When cubic Ca3GaO (Pm-3m) is calculated with OFR2, the unit cell volume is 106.5 Å³ and the number of formula units Z is 1. We ran r2SCAN on rhombohedral InNaSe2 (R-3m) and found that its unit cell volume (hexagonal axes) is 289.0 Å³ and its number of atoms in the cell is 12. When Hg4ZnS5 (R3m) is calculated with Stillinger-Weber (force field), the unit cell volume (hexagonal axes) is 718.5 Å³ and the number of formula units Z is 3. When tetragonal ordered TiIn0.2Al0.8 (P4/mmm) is calculated with PBEsol, the unit cell volume (10 atoms) is 163.0 Å³ and the volume per atom is 16.30 Å³. We ran r2SCAN+U on FeTaO4 (Pbcn) and found that its unit cell volume (Z = 4) is 265.2 Å³. When LiNb2O5 (Cmcm) is calculated with r2SCAN, the unit cell volume is 400.6 Å³ and the number of formula units Z is 4. When cubic SnTe (P213) is calculated with r2SCAN, the unit cell volume (Z = 32) is 2202 Å³. When tetragonal Mg5Ta4 (I4/mmm) is calculated with PET-OMAD-S (machine-learned potential), the unit cell volume (Z = 2) is 351.3 Å³. We ran SevenNet-l3i5 (machine-learned potential) on rhombohedral F6LiRu (R-3) and found that its unit cell volume (hexagonal axes) is 354.1 Å³, its number of atoms in the cell is 24 and its volume per atom is 14.75 Å³. When tetragonal EuIO4Sb2 (P4/mmm) is calculated with PBEsol, the unit cell volume is 137.4 Å³ and the number of atoms in the cell is 8. We ran HSE06 on tetragonal AgCd2GaS4 (I-42m) and found that its unit cell volume (Z = 2) is 378.1 Å³. We ran r2SCAN+rVV10 on orthorhombic BeF3In (Pbca) and found that its unit cell volume (40 atoms) is 586.8 Å³. When HfTa6Mo2 (C2/m) is calculated with PET-OMAD-S (machine-learned potential), the unit cell volume (18 atoms) is 313.9 Å³ and the volume per atom is 17.44 Å³. When monoclinic Co2HfS8Zr2 (C2/m) is calculated with r2SCAN (remark: doubtful: a missing or small moment may come from starting with too little spin, or none), the unit cell volume is 484.3 Å³, the number of atoms in the cell is 26 and the volume per atom is 18.63 Å³. We ran HSE06 on hexagonal delafossite CuO2Sc and found that its unit cell volume is 103.0 Å³ and its number of formula units Z is 2. We ran optB86b-vdW on monoclinic CuF2 and found that its unit cell volume is 70.56 Å³ and its number of atoms in the cell is 6. We ran PET-MAD-S 1.6+D3(BJ) (machine-learned potential) on trigonal AlN3ScY (P3m1) and found that its unit cell volume is 67.36 Å³, its number of formula units Z is 1 and its volume per atom is 11.23 Å³. We ran PBEsol on orthorhombic In2IrLa (Cmcm) and found that its unit cell volume is 362.8 Å³, its number of atoms in the cell is 16 and its volume per atom is 22.67 Å³. We ran r2SCAN on orthorhombic Mn3Pd5 (Cmmm) and found that its unit cell volume (16 atoms) is 237.3 Å³ and its volume per atom is 14.83 Å³. We ran r2SCAN on monoclinic CaMg2Ni3Tb2 (Cm) and found that its unit cell volume is 347.0 Å³ and its number of atoms in the cell is 16. We ran PET-MAD-S 1.6+D3(BJ) (machine-learned potential) on monoclinic C5H5FIN (P21/m) (remark: doubtful: it relaxed to a cell whose proportions differ from the given one's by over 8%) and found that its unit cell volume (26 atoms) is 352.7 Å³. We ran r2SCAN on orthorhombic Ag3Ba2P (Pmm2) and found that its unit cell volume is 169.1 Å³ and its number of formula units Z is 1. We ran r2SCAN+rVV10 on trigonal BaO2Zn (P3221) and found that its unit cell volume is 199.0 Å³ and its number of formula units Z is 3. When Al5C3N (P63/mmc) is calculated with r2SCAN, the unit cell volume (Z = 2) is 199.6 Å³.